Calculated properties

Within r2SCAN+rVV10 with HSE06 band edges, a H_i center in antifluorite potassium telluride is found to have a transition level above valence band (+1/-1) of 1.65 eV and a transition level below conduction band (+1/-1) of 1.34 eV.
tetragonal CuFeBi (No. 129) (under uniaxial strain of -0.8% in the [001] direction) was studied in PBEsol+DMFT, where its largest lasting moment of a d shell in the paramagnet equals 1.985 μB, its largest instantaneous moment of a d shell equals 2.405 μB and its mass enhancement of the quasiparticles equals 4.832.
orthorhombic silicon monotelluride (SiTe) (No. 63) was studied in optB86b-vdW, where its density equals 4.49 g/cm³, its energy above competing phases equals 56 meV/atom and its states at Fermi level equals 0.19 per eV per atom.
Within DFT-r2SCAN, tetragonal FeCo3 (No. 129) is found to have a field gradient Vzz (Fe) of 0.43 ×10²¹ V/m² and a field gradient's asymmetry (Fe) of 0.00.
Within r2SCAN+U, Mn2ZrNbO8 (Cmmm) is found to have a plasma frequency of 2.22 eV, a rms Fermi velocity of 3.76 ×10⁵ m/s, a resistivity times mean free path of 38.0 ×10⁻¹⁶ Ω m², a lowest plasma frequency of 0.33 eV, a highest plasma frequency of 3.77 eV and a resistivity times mean free path along best axis of 13.2 ×10⁻¹⁶ Ω m².
Within DFT-r2SCAN, Fe2NiPt (P4/mmm) is found to have a log moment slope with log volume of 0.53 and a hydrostatic bulk modulus of 201 GPa.
an InGaAs2(100) (P-4m2) [zincblende (110)]/Ba2NF(10-14) (R-3m) junction was studied in r2SCAN+rVV10 with HSE06 band edges, where its valence offset (film less substrate) equals 0.46 eV and its conduction offset (film less substrate) equals -0.82 eV.
Within DFT-r2SCAN, orthorhombic MgRh2Ir (No. 44) is found to have a states at the Fermi level per eV per atom of its element (Rh 4d) of 0.72 and a states at the Fermi level per eV per atom of its element (Ir 5d) of 0.54.
Ta4Nb3Zn (P4/mmm) was studied in DFT-r2SCAN, where its states at the Fermi level equals 1.12 per eV per atom.
the NbAs(103) (I41md)/Ta2O5(110) (C2/c) interface was studied in r2SCAN+rVV10 with HSE06 band edges (remark: this method failed a lab check: a barrier's change between two metals on one substrate), where its electron barrier equals 1.77 eV and its hole barrier equals 2.92 eV.
Within r2SCAN+U, rhombohedral Ra3Fe2O8 (No. 166) is found to have a largest spin moment within a sphere of 2.36 μB.
tetragonal FeIr4Zn2Ge (No. 123) was studied in DFT-r2SCAN (remark: metallic, and in good metals electrons carry most of the heat), where its bulk over shear modulus equals 2.41, its longitudinal sound speed equals 4.96 km/s, its transverse sound speed equals 2.56 km/s, its mean sound speed equals 2.87 km/s, its Debye temperature equals 358 K and its minimum lattice thermal conductivity equals 0.99 W/(m K).
trigonal tantalum hemicarbide (Ta2C) (No. 162) was studied in PET-OMat-S (machine-learned potential), where its lowest optical phonon at the zone centre (negative if imaginary) equals 97.82 cm⁻¹.
Valence-band holes in monoclinic Ca5SnTe6 (No. 12) was studied in HSE06 + spin-orbit coupling, where its Seebeck coefficient at 600 K (doping 1e+18 per cm³) equals 706 μV/K, its Seebeck coefficient at 600 K (doping 1e+19 per cm³) equals 508 μV/K, its Seebeck coefficient at 600 K (doping 1e+20 per cm³) equals 312 μV/K and its Seebeck coefficient at 600 K (doping 1e+21 per cm³) equals 127 μV/K.
Within r2SCAN+DMFT at 600 K with a fixed double counting, paramagnetic, VAl3C3 (P63/mmc) (double counting: fixed, bands: r2scan, kelvin: 600) is found to have a paramagnet's gap by DMFT of 0.0 eV, a paramagnet's largest lasting local moment along one axis by DMFT of 0.61 μB and a largest instantaneous local moment along one axis by DMFT of 1.95 μB.
cubic Ca2TiSnO6 (No. 225) was studied in mBJ, where its hole mass (harmonic mean over directions) equals 1.429 m_e.